Calculated properties

RuCoNiGe6 in C2/m | GGA-PBEsol | unit cell volume (36 atoms) 555.2 Å³ | volume per atom 15.42 Å³
GeSb in Fm-3m | GGA-PBEsol | volume of the conventional unit cell 188.2 Å³ | number of atoms in the cell 8
Ag5Cu2Au intermetallic in Pmm2 | r²SCAN | unit cell volume 127.3 Å³ | number of formula units Z 1 | volume per atom 15.91 Å³
niobium nickel silicide (NbNiSi) in Pnma | r²SCAN | unit cell volume (Z = 4) 160.7 Å³